Simulation summary

CaCu2F12 (No. 115) | r²SCAN+rVV10 | monolayer thickness t (top to bottom atomic plane): 7.04 Å | layer strain upon isolation from the bulk: -7.3 % | interlayer spacing in the crystal: 6.09 Å | closest interlayer contact distance: 2.59 Å
RhBrCl2 (No. 12) | r²SCAN+rVV10 | monolayer thickness t (top to bottom atomic plane): 2.80 Å | interlayer spacing in the crystal: 5.77 Å | closest interlayer contact distance: 3.62 Å